First-principles data

YAuO2 (R-3m) was studied in r2SCAN, where its average net Bader charge per Y atom equals 2.25 e, its average net Bader charge per Au atom equals 0.35 e and its average net Bader charge per O atom equals -1.30 e. Sc3Rh2Al (P4/mmm) was studied in r2SCAN, where its average net Bader charge per Sc atom equals 1.51 e, its average net Bader charge per Rh atom equals -1.73 e and its average net Bader charge per Al atom equals -1.06 e.